Simulation summary

BaSrO2 in R-3m, #166 by AM05 => unit cell volume (hexagonal axes) 229.1 Å³, number of formula units Z 3
GaSb by rev-vdW-DF2 => volume of the unit cell (Z = 4) 240.9 Å³
rock salt NaF in Fm-3m, #225 by SevenNet-l3i5 (machine-learned potential) => volume of the unit cell (8 atoms) 103.7 Å³
Ba3In2O6 in I4/mmm, #139 by DFT-r2SCAN => unit cell volume 383.3 Å³, number of formula units Z 2
LaAg2 in P6/mmm, #191 by r2SCAN+D3(BJ) => unit-cell volume (Z = 1) 71.79 Å³
PtPd2NiGe4 in Pm by DFT-PBEsol => volume of the unit cell (Z = 1) 122.0 Å³
SrCaZr2O6 in P4/mmm, #123 by PBE+U => unit cell volume 143.6 Å³, number of formula units Z 1, volume per atom 14.36 Å³
RbPSe6 in Pca2_1, #29 by BLYP (remark: it relaxed far from the starting structure) => unit cell volume (32 atoms) 1851 Å³
CaSnZn2O4 in Pmm2, #25 by DFT-r2SCAN => volume of the unit cell (Z = 1) 128.3 Å³
Tl3PO4 in P63 by DFT-r2SCAN => unit cell volume 320.3 Å³, number of formula units Z 2, volume per atom 20.02 Å³
B20 CoSi in P2_13, #198 by DFT-r2SCAN => volume of the unit cell 84.22 Å³, number of atoms in the cell 8, volume per atom 10.53 Å³
BaCu2Sb4 in Fddd by r2SCAN+rVV10 => unit cell volume 1596 Å³, number of formula units Z 8, volume per atom 28.50 Å³
CuNpBr6 in C2, #5 by r2SCAN+rVV10 => unit cell volume 509.9 Å³, number of atoms in the cell 16
Ca5PdAg4 in P4/mmm, #123 by r2SCAN+SOC => volume of the conventional unit cell (10 atoms) 242.9 Å³, volume per atom 24.29 Å³
TiSnSi2O8 in P-4m2, #115 by DFT-PBEsol => cell volume 259.3 Å³, number of formula units Z 1
Mo2CoNi3Si6 in Pm, #6 by DFT-PBEsol => cell volume 161.9 Å³, number of formula units Z 1